Computed values

With SG4, we obtain for intermetallic ZrNbGa (space group #129) a N(E) within ~0.4 eV of EF of 0.804 states/eV per atom. With DFT (LDA), we obtain for In4N2PAs (space group Cm) a N(E) within ~0.4 eV of EF of 0.149 states/eV per atom. Calculations on La6BiSb3Te2 (space group #2) with hybrid DFT (HSE06) yield a N(E) within ~0.4 eV of EF of 0.304 states/eV per atom. Calculations on intermetallic Ni2InSn3 (space group #132) with hybrid DFT (HSE06) yield a N(E) within ~0.4 eV of EF of 0.275 states/eV per atom. Calculations on the nickel gallium fluoride NiGaF6 (space group #148) with DFT (r2SCAN) yield a N(E) within ~0.4 eV of EF of 0.084 states/eV per atom, a spin polarisation in the vicinity of the Fermi level of -36.79 % and a maximum local spin moment of 2.248 Bohr magnetons. With HSEsol, we obtain for Te_Pd^0 (site 3 of 3) in Ti2Pd3Te8Se2 (space group #156) (45-atom cell) a N(E) within ~0.4 eV of EF of 0.371 states/eV per atom. With DFT (PBEsol), we obtain for W substituting for Cu in L12 AuCu3 (space group Pm-3m) (1 in 24) a N(E) within ~0.4 eV of EF of 0.405 states/eV per atom. Calculations on Pt substituting for Pd in CaPdAgZn (space group R3m) (1 in 8) with DFT (PBEsol) yield a N(E) within ~0.4 eV of EF of 0.395 states/eV per atom. Calculations on the plutonium boride PuB12 (space group #225) (+1% uniaxial strain along [001]) with PBEsol+SOC yield a N(E) within ~0.4 eV of EF of 0.266 states/eV per atom, a maximum local spin moment of 3.773 Bohr magnetons and a magnitude of the largest atomic orbital magnetic moment of 1.505 Bohr magnetons. Calculations on V_Al^0 (site 2 of 3) in intermetallic Y2NiAl8 (space group #123) (33-atom cell) with hybrid DFT (HSE06) yield a N(E) within ~0.4 eV of EF of 0.272 states/eV per atom. Calculations on Zr8N3O2 (space group #12) with r2SCAN+D3(BJ)-ATM yield a N(E) within ~0.4 eV of EF of 0.477 states/eV per atom. Calculations on Hf_Sc in intermetallic ScRhAu2 (space group #139) (1 in 9) with DFT (r2SCAN) yield a N(E) within ~0.4 eV of EF of 0.384 states/eV per atom. With SCAN+rVV10, we obtain for the yttrium titanium aluminum carbide YTi2AlC (space group #123) a N(E) within ~0.4 eV of EF of 0.725 states/eV per atom. Calculations on V_Se^0 (next to 3 In and 1 Sn) in magnesium tin indium selenide MgSnIn4Se8 (space group #160) (28-atom cell) with hybrid DFT (HSE06) (remark: doubtful: the average over energy may be far from the value at the Fermi level itself, and can even change the other way) yield a N(E) within ~0.4 eV of EF of 0.051 states/eV per atom. Calculations on Ta2TiCr3P3 (space group Amm2) with hybrid DFT (HSE06) yield a N(E) within ~0.4 eV of EF of 0.215 states/eV per atom. Calculations on GeP2 (space group #205) with r2SCAN-L yield a N(E) within ~0.4 eV of EF of 0.255 states/eV per atom. With DFT (PBEsol), we obtain for YSc2WHf3N8 (space group #12) a N(E) within ~0.4 eV of EF of 0.287 states/eV per atom and a formation energy referenced to the R-3m phases of Sc3WHf3N8 and Y3WHf3N8 of 16.90 meV/atom. Calculations on Zr6C3N (space group #5) with DFT (r2SCAN) yield a N(E) within ~0.4 eV of EF of 0.428 states/eV per atom, a polycrystalline shear modulus in the Voigt-Reuss-Hill approximation of 114.4 GPa, an isotropic Young's modulus in the Voigt–Reuss–Hill (VRH) scheme of 280.2 GPa, a formation energy referenced to the Immm phases of Zr3N2 and Zr3C2 of -16.59 meV/atom, a Poisson's ratio (Voigt–Reuss–Hill average) of 0.225 and a longitudinal wave speed cL in a polycrystal of 7.096 km s⁻¹. Calculations on Ti3AlC2 (space group P63/mmc) (+3% shear strain between [1-100] and [0001]) with DFT (r2SCAN) yield a N(E) within ~0.4 eV of EF of 0.299 states/eV per atom, a total energy per atom referenced to zero strain of 4.557 meV/atom and a shear stress of 3.839 GPa. Calculations on BaCaMg2Au4Sn2 (space group #21) with WC yield a N(E) within ~0.4 eV of EF of 0.491 states/eV per atom. With DFT (LDA), we obtain for Pd_Bi^0 in palladium bismuth selenide Pd5BiSe (space group #123) (28-atom cell) (remark: doubtful: the average over energy may be far from the value at the Fermi level itself, and can even change the other way) a N(E) within ~0.4 eV of EF of 0.678 states/eV per atom. Calculations on the zirconium palladium germanide ZrPdGe (space group #11) with r2SCAN+SOC yield a N(E) within ~0.4 eV of EF of 0.324 states/eV per atom. Calculations on VGeS4 (space group #109) with BEEF-vdW yield a N(E) within ~0.4 eV of EF of 0.465 states/eV per atom. Calculations on Ag_Ga^0 (site 1 of 3) in intermetallic Sr3Ag2Ga7 (space group #12) (36-atom cell) with r2SCAN+SOC yield a N(E) within ~0.4 eV of EF of 0.380 states/eV per atom.